{"formula": "Mn5Si3B", "sg": "P63/mcm, #193", "xc": "r²SCAN", "density ρ [g/cm³]": 5.98, "energy above the lowest-energy combination of other phases [meV/atom]": 31, "cohesive energy per atom [eV atom⁻¹]": 4.38, "N(E_F) [per eV per atom]": 0.32}
{"formula": "amorphous Zn52Ga29W19 oxide", "xc": "r2SCAN+rVV10", "remark": "a learned potential made the glass", "density ρ [g/cm³]": 5.817, "modulus of elasticity in tension [GPa]": 76.608, "average coordination number of the cations": 4.531, "average bond length d_avg [Å]": 1.926, "formation energy [eV atom⁻¹]": -1.901}
{"formula": "karrooite (MgTi2O5)", "sg": "Cmcm", "measured": "density = 3.58 g/cm³", "xc": "r²SCAN", "density ρ [g/cm³]": 3.66, "energy above the lowest-energy combination of other phases [meV/atom]": -2, "cohesive energy per atom [eV atom⁻¹]": 6.44}
{"formula": "KSrZr2O6", "sg": "P4/mmm, #123", "xc": "GGA-PBEsol", "density ρ [g/cm³]": 4.715, "⟨d_NN⟩ [Å]": 2.240, "a-axis length [Å]": 5.870, "lattice parameter c [Å]": 4.142, "⟨d_NN⟩ (Zr site, 6-fold coordination) [Å]": 2.075}
{"formula": "Ba6Ag2Ga", "sg": "Fmmm, #69", "xc": "r2SCAN+rVV10", "density ρ [g/cm³]": 4.78}
{"formula": "RbKHf4Sb4ON", "sg": "P2/m, #10", "xc": "r²SCAN", "density ρ [g/cm³]": 7.71, "energy above the lowest-energy combination of other phases [meV/atom]": 239, "cohesive energy per atom [eV atom⁻¹]": 4.73, "N(E_F) [per eV per atom]": 0.50}
{"formula": "Ni9AuBi2", "sg": "P4/mmm, #123", "xc": "r²SCAN", "density ρ [g/cm³]": 11.99, "⟨d_NN⟩ [Å]": 2.611, "a-axis length [Å]": 3.751, "lattice parameter c [Å]": 11.25, "⟨d_NN⟩ (Bi site, 12-fold coordination) [Å]": 2.675}
{"formula": "amorphous aluminum zirconium hafnium yttrium oxynitride (Zr/(Al+Zr+Hf+Y) = 0.26, Hf/(Al+Zr+Hf+Y) = 0.22, Y/(Al+Zr+Hf+Y) = 0.05, N/(N+O) = 0.46)", "xc": "r2SCAN+rVV10", "remark": "a learned potential made the glass", "density ρ [g/cm³]": 5.648, "modulus of elasticity in tension [GPa]": 159, "average coordination number of the cations": 5.07, "average bond length d_avg [Å]": 2.040, "formation energy [eV atom⁻¹]": -2.52}